Computed values

- tetragonal InGaP2 (100) [zincblende (110)] deposited on cubic Na2Se (111), fit 2: r2SCAN+rVV10 work of separation 0.417 J/m², shortest distance across 2.68 Å, interface dipole 1.89 eV
- Ge3SeTe2 [P-3m1]: HSE06 with spin–orbit coupling undoped conductivity over relaxation time (a, 600 K) 0.41 ×10¹⁸ per Ω m s, undoped conductivity over relaxation time (a, 900 K) 2.6 ×10¹⁸ per Ω m s, undoped conductivity over relaxation time (c, 900 K) 2.4 ×10¹⁸ per Ω m s
- gamma-brass (Cu5Zn8), (110)-oriented surface: r2SCAN surface energy 1.35 J/m2
- C3Ga3Hf2Mn4 [C2/c]: r2SCAN plasma frequency 2.24 eV, rms Fermi velocity 2.61 ×10⁵ m/s, resistivity times mean free path 27.4 ×10⁻¹⁶ Ω m², lowest plasma frequency 2.09 eV, highest plasma frequency 2.51 eV, resistivity times mean free path along best axis 22.0 ×10⁻¹⁶ Ω m²
- antifluorite disodium oxide: HSE06 calculated least direct gap 3.50 eV
- C12H8CoN2O6 [C2/c]: r2SCAN+rVV10 electron mass within layers 5.5 m_e, electron density of states mass 7.9 m_e, effective density of conduction states at 300 K 5.6e+20 per cm³, distance to the next conduction band of its spin 0.00 eV, hole density of states mass 22 m_e, effective density of valence states at 300 K 2.5e+21 per cm³
- Ca5Ga6O24V4 [I4122]: HSE06 calculated band gap 4.59 eV
- Ca3O4Sr [Pm-3m], missing O atom, 3d position, fractional coordinates 0.5, 0, 0: r2SCAN with HSE06 band edges (remark: further charges may be stable) unpaired electrons (charge +2) 0.00, unpaired electrons (charge +1) 1, unpaired electrons (charge 0) 0.00
- Mg2Si [Fm-3m]: PBEsol lowest optical phonon at the zone centre (negative if imaginary) 260.8 cm⁻¹
- CoMoPt2 [P4/mmm]: PBEsol (remark: doubtful: differences from other cells or methods may come from unequal k-meshes, smearings or other settings) lowest optical phonon at the zone centre (negative if imaginary) 93.95 cm⁻¹
- Sc2Cu2Ag [P4/mbm]: r2SCAN absorption of a small sphere in water (400 to 700 nm) 25 μm²/μm³, absorption of a small sphere in water (700 to 1350 nm) 5.7 μm²/μm³
- o-lithium manganese(III) oxide, double counting: following, bands: pbesol, kelvin: 600: PBEsol+DMFT at 600 K magnetic ions' share of the states at the poorer edge of the gap by DMFT, taken as 0 if there is no gap or a wide band sets it 62 %
- HgSn2Te5Zn2 [Imm2]: PET-OMAD-S (machine-learned potential) volume 26.7 Å³/atom
- 1T-titanium diselenide: HSE06 with spin–orbit coupling undoped carriers of each sign (300 K) 1.2e+20 per cm³, undoped carriers of each sign (600 K) 1.5e+20 per cm³, undoped carriers of each sign (900 K) 2.1e+20 per cm³
- SrZrGe2O7 [C2], at 300 K: r2SCAN lattice thermal conductivity within one 100 nm grain (a) 2.4 W/(m K), lattice thermal conductivity within one 100 nm grain (b) 1.6 W/(m K), lattice thermal conductivity within one 100 nm grain (c) 2.5 W/(m K)
- GaGeNSc4 [Cmcm]: r2SCAN shear modulus 66.4 GPa, Young's modulus 163 GPa, Poisson ratio 0.23, density 4.32 g/cm³, hydrostatic bulk modulus 99.7 GPa, universal anisotropy index 0.41